formula & space group & system & theory & remark & calculated Eg [eV] & expt. \\
\hline
α-NaAlH4 & - & - & GW (G0W0 from PBEsol) & - & 6.70 & - \\
TiNi2Cu(100) slab & Pmmn & 4.2 Å film & HSE06 & - & 0.00 & - \\
Ca5In4Sn & P4/mmm & - & r2SCAN & - & 0.00 & - \\
Li2AgAuAs4 & P1 & on the lattice of Li2AgAuP4 & HSE06 & - & 0.61 & - \\
Ru2NiCu5 & C2/m & at 5 GPa & PBEsol & - & 0.00 & - \\
MnMoIr6 & P-6m2 & spins up-up-down & r2SCAN & - & 0.00 & - \\
Cs2ScBiTe4 & P2/m & - & HSE06 & - & 2.06 & - \\
ordered NaInTe0.5Se1.5 & C2 & - & B1WC & - & 2.26 & - \\
SrCu2Ga & R-3m & - & PBEsol & - & 0.00 & - \\
TaI2Br2 & Immm & - & HSE06 & - & 1.82 & - \\
Cs3Y3PuS8 & R-3m & - & HSE06 & - & 1.99 & - \\
KNdGeS4 & P21 & - & DD-r2SCANH & 4f levels left out & 4.07 & - \\
C8H7SbTe2 & P21 & - & HSE06+D3(BJ) & - & 1.09 & - \\
half-Heusler HfRhAs & F-43m & - & HSE06 & - & 0.99 & - \\
FrInTe & Cmcm & - & HSE06 & - & 0.00 & - \\
ZnAs2 & P21/c & on the r2SCAN structure & G0W0 from r2SCAN & - & 1.08 & band gap 0.9 eV (298 K) \\
SrSb2F12 & C2 & - & HSE06 & - & 7.31 & - \\
AgAsSe2 & R-3m & on the r2SCAN structure & DD-RSH-CAM with spin-orbit coupling & - & 0.28 & AgAsSe2 (rocksalt (B1), Fm-3m): band gap 0.9 eV \\
Cs3BaMn2F9 & P-3m1 & - & r2SCAN+U & - & 4.57 & - \\
C6H2O2F4 & P21/c & - & r2SCAN+rVV10 & - & 3.22 & - \\
WNb3S7Te & Pm & at 3 GPa & r2SCAN+rVV10 & - & 0.00 & - \\
defect pyrochlore CsFe2F6 & Pnma & - & r2SCAN+U & - & 0.83 & - \\
CoWF6 & R-3 & - & r2SCAN & - & 0.18 & - \\
C16H12FNO5S & P-1 & - & HSE06 & - & 4.44 & - \\
HoErY2N4 & P2/m & - & HSE06 & 4f levels left out & 1.01 & - \\
BeZn2CdS4 & P-42m & - & PBEsol & - & 2.15 & - \\
C10H9NO3S & P-1 & - & HSE06 & - & 4.54 & - \\
HgAsP & P1 & - & r2SCAN & - & 0.34 & - \\
RbTlRuF6 & F-43m & - & PBEsol+DMFT & - & 1.41 & - \\
KCuCl2 & I-42d & +0.75% biaxial strain in the (001) plane & HSE06 & - & 3.02 & - \\
Ba3CeV2O9 & C2 & - & r2SCAN+U & - & 1.24 & - \\
Ba2HfS4 & I4/mmm & - & PBEsol & - & 0.70 & - \\